Computed values

When Ca3Al2P4 (space group C2/c) is calculated with HSE06 + spin-orbit coupling, the conductivity-to-relaxation-time ratio (undoped, most conductive direction, 900 K) is 4.9e-05 ×10¹⁸ per Ω m s, the undoped electrical conductivity over relaxation time along the second principal axis at 900 K is 2.1e-05 ×10¹⁸ per Ω m s and the undoped σ/τ along the least conducting axis at 900 K is 1.6e-05 ×10¹⁸ per Ω m s.
We ran HSE06 + spin-orbit coupling on 2H-molybdenum disulfide and found that its undoped electrical conductivity over relaxation time at 900 K is 0.0015 ×10¹⁸ per Ω m s.
When Hg2GeSiP4 (space group I-4, No. 82) is calculated with HSE06 + spin-orbit coupling, the undoped electrical conductivity over relaxation time along the a axis at 900 K is 0.00071 ×10¹⁸ per Ω m s and the relaxation-time-normalized electrical conductivity of the undoped crystal parallel to the c axis at 900 K is 0.00070 ×10¹⁸ per Ω m s.
We ran r2SCAN + spin-orbit coupling on tetradymite (Bi2Te2S) (remark: The undoped crystal's own electrons and holes change the coefficient by 10 μV/K or more up to 10¹⁸ per cm³ at 300 K, up to 10¹⁹ at 600 K and up to 10²⁰ at 900 K, and the second set's often at heavier doping and lower temperature too. Those values, of which some even have their sign reversed, hang on the gap, and on giving electrons and holes the same relaxation time. r2SCAN usually makes a gap too narrow. HSE06 gives these bands a gap of 0.18 eV) and found that its undoped electrical conductivity over relaxation time along the a axis at room temperature is 0.067 ×10¹⁸ per Ω m s, its undoped electrical conductivity over relaxation time along the a axis at 600 K is 1.1 ×10¹⁸ per Ω m s, its undoped electrical conductivity over relaxation time along the a axis at 900 K is 3.4 ×10¹⁸ per Ω m s, its relaxation-time-normalized electrical conductivity of the undoped crystal parallel to the c axis at room temperature is 0.012 ×10¹⁸ per Ω m s and its relaxation-time-normalized electrical conductivity of the undoped crystal parallel to the c axis at 900 K is 0.62 ×10¹⁸ per Ω m s.
We ran HSE06 + spin-orbit coupling on CuAu-type copper indium telluride and found that its undoped electrical conductivity over relaxation time at room temperature is 4.4e-06 ×10¹⁸ per Ω m s, its undoped electrical conductivity over relaxation time at 600 K is 0.0075 ×10¹⁸ per Ω m s and its undoped electrical conductivity over relaxation time at 900 K is 0.12 ×10¹⁸ per Ω m s.
We ran r2SCAN + spin-orbit coupling on CuHg2AlS4 (space group I-4, No. 82) (remark: The undoped crystal's own electrons and holes change the coefficient by 10 μV/K or more up to 10¹⁹ per cm³ at 600 K and up to 10²⁰ at 900 K, and the second set's often at heavier doping and lower temperature too. Those values, of which some even have their sign reversed, hang on the gap, and on giving electrons and holes the same relaxation time. r2SCAN usually makes a gap too narrow. HSE06 gives these bands a gap of 1.33 eV) and found that its undoped electrical conductivity over relaxation time along the a axis at room temperature is 0.00020 ×10¹⁸ per Ω m s, its undoped electrical conductivity over relaxation time along the a axis at 600 K is 0.065 ×10¹⁸ per Ω m s, its undoped electrical conductivity over relaxation time along the a axis at 900 K is 0.56 ×10¹⁸ per Ω m s, its relaxation-time-normalized electrical conductivity of the undoped crystal parallel to the c axis at room temperature is 0.00016 ×10¹⁸ per Ω m s, its relaxation-time-normalized electrical conductivity of the undoped crystal parallel to the c axis at 600 K is 0.053 ×10¹⁸ per Ω m s and its relaxation-time-normalized electrical conductivity of the undoped crystal parallel to the c axis at 900 K is 0.45 ×10¹⁸ per Ω m s.
When W2NiB2 (space group Immm, No. 71) is calculated with HSE06 + spin-orbit coupling, the undoped electrical conductivity over relaxation time at room temperature is 40 ×10¹⁸ per Ω m s, the undoped electrical conductivity over relaxation time at 600 K is 54 ×10¹⁸ per Ω m s and the undoped electrical conductivity over relaxation time at 900 K is 72 ×10¹⁸ per Ω m s.
When TiP2S6 (space group Fdd2, No. 43) is calculated with r2SCAN + spin-orbit coupling, the undoped electrical conductivity over relaxation time at 900 K is 0.00049 ×10¹⁸ per Ω m s.
When Cu2ZnSnTe2Se2 (space group C2, No. 5) is calculated with HSE06 + spin-orbit coupling, the undoped electrical conductivity over relaxation time at room temperature is 5.7e-05 ×10¹⁸ per Ω m s, the undoped electrical conductivity over relaxation time at 600 K is 0.024 ×10¹⁸ per Ω m s and the undoped electrical conductivity over relaxation time at 900 K is 0.25 ×10¹⁸ per Ω m s.
We ran r2SCAN + spin-orbit coupling on Sn3O4 (tritin tetroxide) (space group Pbam, No. 55) (remark: The undoped crystal's own electrons and holes change the coefficient by 10 μV/K or more up to 10¹⁸ per cm³ at 900 K, and the second set's often at heavier doping and lower temperature too. Those values hang on the gap, and on giving electrons and holes the same relaxation time. r2SCAN usually makes a gap too narrow. HSE06 gives these bands a gap of 1.77 eV) and found that its undoped electrical conductivity over relaxation time at 600 K is 2.7e-05 ×10¹⁸ per Ω m s and its undoped electrical conductivity over relaxation time at 900 K is 0.0039 ×10¹⁸ per Ω m s.
We ran HSE06 + spin-orbit coupling on BiSiTe3 (space group P-31m, No. 162) and found that its undoped electrical conductivity over relaxation time along the a axis at room temperature is 0.0012 ×10¹⁸ per Ω m s, its undoped electrical conductivity over relaxation time along the a axis at 600 K is 0.10 ×10¹⁸ per Ω m s, its undoped electrical conductivity over relaxation time along the a axis at 900 K is 0.58 ×10¹⁸ per Ω m s, its relaxation-time-normalized electrical conductivity of the undoped crystal parallel to the c axis at room temperature is 0.00048 ×10¹⁸ per Ω m s, its relaxation-time-normalized electrical conductivity of the undoped crystal parallel to the c axis at 600 K is 0.038 ×10¹⁸ per Ω m s and its relaxation-time-normalized electrical conductivity of the undoped crystal parallel to the c axis at 900 K is 0.23 ×10¹⁸ per Ω m s.
We ran HSE06 + spin-orbit coupling on Y2AgP2O (space group C2/m, No. 12) and found that its undoped electrical conductivity over relaxation time at room temperature is 0.0029 ×10¹⁸ per Ω m s, its undoped electrical conductivity over relaxation time at 600 K is 0.25 ×10¹⁸ per Ω m s and its undoped electrical conductivity over relaxation time at 900 K is 1.4 ×10¹⁸ per Ω m s.